Computed values

* ordered W0.75Mo0.25Se3 (space group P4mm): PET-MAD-S 1.6 (machine-learned potential) (remark: doubtful: it relaxed to a cell whose proportions differ from the given one's by over 8%) volume of the conventional unit cell 516.3 Å³, number of atoms in the cell 16, volume per atom 32.27 Å³
* Ag4Li (space group Immm): SevenNet-l3i5 (machine-learned potential) volume of the conventional unit cell 174.8 Å³, number of formula units Z 2
* NiGa2Se4 (space group P-42m): HSE06 volume of the conventional unit cell (Z = 1) 169.4 Å³
* CdScLaLi (space group F-43m): r2SCAN volume of the conventional unit cell 416.4 Å³, number of formula units Z 4, volume per atom 26.03 Å³